Computed values

Compound	Symmetry	Theory	Result
wurtzite cadmium sulfide	P63mc	DFT-PBEsol	unit cell volume (4 atoms) 99.29 Å³
TaVH	Cm	MACE-MPA-0 (machine-learned potential)	cell volume V 68.79 Å³; number of formula units Z 2
USrRa2O6	P21/c	DFT-r2SCAN	volume of the conventional unit cell 360.8 Å³; number of formula units Z 2
CaLaPdZn	Amm2	DFT-r2SCAN	unit cell volume 205.9 Å³; number of formula units Z 2
AuSi2P3	Imm2	DFT-r2SCAN	unit-cell volume 229.3 Å³; number of atoms in the cell 12
Au	Fm-3m	LAK	unit cell volume (4 atoms) 77.07 Å³; volume per atom 19.27 Å³
ordered Sr0.5Ca0.5Ag2	Cm	DFT-r2SCAN	cell volume (12 atoms) 291.6 Å³
rock-salt SnTe	Fm-3m	DFT (LDA)	cell volume V (8 atoms) 246.5 Å³; volume per atom 30.81 Å³